DFT results

Calculations on Tm2Ru2Sn in P4/mbm with r2SCAN (remark: 4f moments left out) yield a total magnetic moment of 0.00 μB per formula unit.
With r2SCAN, we obtain for U2CrN3 in Immm (remark: doubtful; other calculations of this phase find no net moment) a net magnetisation per formula unit of 2.03 μ_B.
With r2SCAN, we obtain for Ag2CdSiSe3S in Cm a magnetic moment of 0.00 μB per formula unit.
With PBEsol, we obtain for Fe6CoMnNi2 in P4mm (remark: doubtful; another spin order may be lower) a total magnetic moment per formula unit of 13.75 μB.
With PBE+U, we obtain for Gd2CuGe2O8 in Cm a magnetic moment of 0.00 μB per formula unit.
With r²SCAN+rVV10, we obtain for Tl2HgGeTe4 in I-42m a magnetic moment of 0.00 μB per formula unit.
With r2SCAN, we obtain for GdYP2 in R-3m a magnetic moment per formula unit of 6.99 μB.
Calculations on TlUH2F8 in P-1 with r²SCAN+rVV10 yield a net magnetisation per formula unit of 1.00 μ_B.
Calculations on Mn3Ir3Ge2B in P-62m with r2SCAN (remark: the magnetic order is undecided) yield a total magnetic moment per formula unit of 0.00 μB.
Calculations on CdSnF6 in P4_2/n with r²SCAN+rVV10 yield a magnetic moment of 0.00 μB/formula unit.
With r²SCAN+rVV10, we obtain for Th3SiBi2 in Fddd a magnetic moment of 0.00 μB per formula unit.
Calculations on brookite (titanium(IV) oxide) with r²SCAN+rVV10 yield a total spin moment per formula unit of 0.00 μB.
Calculations on FeV(PO4)2F2 in P-1 with r²SCAN+U yield a net magnetisation per formula unit of 0.00 μ_B.
Calculations on Pr4Ni3Ga in Pmm2 with r2SCAN (remark: 4f moments left out) yield a net magnetic moment of 0.00 μB/formula unit.
Calculations on Cr5Ir in P4/mmm with r2SCAN yield a total spin moment per formula unit of 3.0 μB.
Calculations on Rb2H2TeSe in Pmc21 with r²SCAN+rVV10 yield a magnetic moment of 0.00 μB/formula unit.